First-principles data

compound  space group  case  theory  scalar surface stress ½ Tr f (positive if tensile) [N/m]
Heusler GaNbNi2  No. 225  (110) facet, GaNbNi2-terminated, with GaNbNi2 beneath  r2SCAN  3.1
NbSr2O3N  No. 63  (100) facet, O-terminated, with Sr beneath  r2SCAN  0.7
C12H10Cl3N2Sb  No. 2  (1-10) facet, H-terminated, with Cl beneath  r²SCAN+rVV10  -0.1
SnK2Se3  No. 2  (001) facet, Se-terminated, with K beneath  r²SCAN+rVV10  0.2